Pd₁₄CuBi (Amm2, #38)
functional: DFT-r2SCAN
electric field gradient (EFG) Vzz at copper nuclei: 4.61 ×10²¹ V/m²
asymmetry parameter η of the Cu EFG tensor: 0.07
absolute value of the nuclear quadrupole coupling constant of copper: 24.5 MHz
highest-frequency Cu NQR line: 12.3 MHz
electric field gradient (EFG) Vzz at bismuth nuclei: 9.56 ×10²¹ V/m²
asymmetry parameter η of the Bi EFG tensor: 0.46

Ba₂Rh₂Ga₃ (P2₁/c, #14)
functional: DFT-r2SCAN
electric field gradient (EFG) Vzz at barium nuclei: -10.1 ×10²¹ V/m²
asymmetry parameter η of the Ba EFG tensor: 0.49
absolute value of the nuclear quadrupole coupling constant of barium: 57.6 MHz
highest-frequency Ba NQR line: 30.0 MHz
electric field gradient (EFG) Vzz at rhodium nuclei: 5.46 ×10²¹ V/m²
asymmetry parameter η of the Rh EFG tensor: 0.88

YAgF₄ (I4₁/amd, #141)
functional: DFT-r2SCAN
electric field gradient (EFG) Vzz at silver nuclei: 2.23 ×10²¹ V/m²
asymmetry parameter η of the Ag EFG tensor: 0.00
electric field gradient (EFG) Vzz at yttrium nuclei: -0.69 ×10²¹ V/m²
asymmetry parameter η of the Y EFG tensor: 0.00
electric field gradient (EFG) Vzz at fluorine nuclei: 2.02 ×10²¹ V/m²
asymmetry parameter η of the F EFG tensor: 0.19

Ba₂PtRhN₂ (Pmmm, #47)
functional: DFT-r2SCAN
electric field gradient (EFG) Vzz at barium nuclei: -14.9 ×10²¹ V/m²
asymmetry parameter η of the Ba EFG tensor: 0.01
absolute value of the nuclear quadrupole coupling constant of barium: 85.2 MHz
highest-frequency Ba NQR line: 42.6 MHz
electric field gradient (EFG) Vzz at rhodium nuclei: -14.3 ×10²¹ V/m²
asymmetry parameter η of the Rh EFG tensor: 0.18

Sr₂LaBiO₆ (R-3, #148)
functional: DFT-r2SCAN
electric field gradient (EFG) Vzz at oxygen nuclei: 8.08 ×10²¹ V/m²
asymmetry parameter η of the O EFG tensor: 0.29
absolute value of the nuclear quadrupole coupling constant of oxygen: 5.00 MHz
highest-frequency O NQR line: 1.48 MHz

Hf₂VB₆ (P6/mmm, #191)
functional: DFT-r2SCAN
electric field gradient (EFG) Vzz at hafnium nuclei: 9.66 ×10²¹ V/m²
asymmetry parameter η of the Hf EFG tensor: 0.01
absolute value of the nuclear quadrupole coupling constant of hafnium: 787 MHz
highest-frequency Hf NQR line: 169 MHz
electric field gradient (EFG) Vzz at vanadium nuclei: -0.89 ×10²¹ V/m²
asymmetry parameter η of the V EFG tensor: 0.05

FeNiCu (Imm2)
functional: DFT-r2SCAN
electric field gradient (EFG) Vzz at iron nuclei: -2.83 ×10²¹ V/m²
asymmetry parameter η of the Fe EFG tensor: 0.00
electric field gradient (EFG) Vzz at nickel nuclei: 1.01 ×10²¹ V/m²
asymmetry parameter η of the Ni EFG tensor: 0.39
absolute value of the nuclear quadrupole coupling constant of nickel: 3.96 MHz
highest-frequency Ni NQR line: 2.03 MHz

K₃La₂AcSe₆ (C2/m, #12)
functional: r2SCAN+rVV10
electric field gradient (EFG) Vzz at lanthanum nuclei: 3.55 ×10²¹ V/m²
asymmetry parameter η of the La EFG tensor: 0.02
absolute value of the nuclear quadrupole coupling constant of lanthanum: 17.7 MHz
highest-frequency La NQR line: 3.79 MHz
electric field gradient (EFG) Vzz at actinium nuclei: 11.4 ×10²¹ V/m²
asymmetry parameter η of the Ac EFG tensor: 0.02

RbIF₈ (P4/nmm, #129)
functional: DFT-r2SCAN
electric field gradient (EFG) Vzz at rubidium nuclei: 3.32 ×10²¹ V/m²
asymmetry parameter η of the Rb EFG tensor: 0.00
absolute value of the nuclear quadrupole coupling constant of rubidium: 10.7 MHz
highest-frequency Rb NQR line: 5.36 MHz
electric field gradient (EFG) Vzz at iodine nuclei: 3.08 ×10²¹ V/m²
asymmetry parameter η of the I EFG tensor: 0.00

NaMg₃Al₆Si₆O₁₈(BO₃)₃(OH)₄ (R3m, #160)
functional: DFT-r2SCAN
electric field gradient (EFG) Vzz at sodium nuclei: 0.38 ×10²¹ V/m²
asymmetry parameter η of the Na EFG tensor: 0.00
absolute value of the nuclear quadrupole coupling constant of sodium: 0.965 MHz
highest-frequency Na NQR line: 0.483 MHz
electric field gradient (EFG) Vzz at magnesium nuclei: 1.25 ×10²¹ V/m²
asymmetry parameter η of the Mg EFG tensor: 0.15

Ca₂As₂Te (I4/mmm, #139)
functional: r2SCAN+rVV10
electric field gradient (EFG) Vzz at calcium nuclei: -0.24 ×10²¹ V/m²
asymmetry parameter η of the Ca EFG tensor: 0.00
absolute value of the nuclear quadrupole coupling constant of calcium: 0.232 MHz
highest-frequency Ca NQR line: 0.050 MHz
electric field gradient (EFG) Vzz at arsenic nuclei: -34.1 ×10²¹ V/m²
asymmetry parameter η of the As EFG tensor: 0.00

MgV₂O₂F₆ (P1, #1)
functional: r2SCAN+U
electric field gradient (EFG) Vzz at magnesium nuclei: -1.03 ×10²¹ V/m²
asymmetry parameter η of the Mg EFG tensor: 0.38
absolute value of the nuclear quadrupole coupling constant of magnesium: 4.95 MHz
highest-frequency Mg NQR line: 1.45 MHz

Y₂MgMnC (P4/mmm, #123)
functional: DFT-r2SCAN
electric field gradient (EFG) Vzz at yttrium nuclei: -15.8 ×10²¹ V/m²
asymmetry parameter η of the Y EFG tensor: 0.34
electric field gradient (EFG) Vzz at magnesium nuclei: -0.41 ×10²¹ V/m²
asymmetry parameter η of the Mg EFG tensor: 0.00
absolute value of the nuclear quadrupole coupling constant of magnesium: 1.97 MHz
highest-frequency Mg NQR line: 0.591 MHz

CuZn₂IrO₆ (P2₁/c, #14)
functional: r2SCAN+U
electric field gradient (EFG) Vzz at copper nuclei: -9.99 ×10²¹ V/m²
asymmetry parameter η of the Cu EFG tensor: 0.07
absolute value of the nuclear quadrupole coupling constant of copper: 53.1 MHz
highest-frequency Cu NQR line: 26.6 MHz
electric field gradient (EFG) Vzz at zinc nuclei: 3.93 ×10²¹ V/m²
asymmetry parameter η of the Zn EFG tensor: 0.91

RhIr₂Ga₈ (C2/m, #12)
functional: DFT-r2SCAN
electric field gradient (EFG) Vzz at rhodium nuclei: -6.26 ×10²¹ V/m²
asymmetry parameter η of the Rh EFG tensor: 0.66

Ca₂Au₃Al₄Si₂ (Cmmm, #65)
functional: DFT-r2SCAN
electric field gradient (EFG) Vzz at calcium nuclei: 1.24 ×10²¹ V/m²
asymmetry parameter η of the Ca EFG tensor: 0.33
absolute value of the nuclear quadrupole coupling constant of calcium: 1.23 MHz
highest-frequency Ca NQR line: 0.260 MHz
electric field gradient (EFG) Vzz at silicon nuclei: 2.09 ×10²¹ V/m²